Task: estimate the HSE06 result for ScNaB2O5 (P2_1/c, No. 14).
Answer: calculated band gap Eg 7.01 eV

Task: estimate the HSE06 result for ordered Mg0.25Hg0.5Zn0.25Se0.25Te0.75 (Cm, No. 8).
Answer: calculated band gap Eg 0.84 eV

Task: estimate the HISS result for CsBrCl2 (R-3m).
Answer: calculated band gap Eg 4.31 eV

Task: estimate the r2SCAN+U result for RhCr3CoO12 (P-1, No. 2).
Answer: calculated band gap Eg 0.11 eV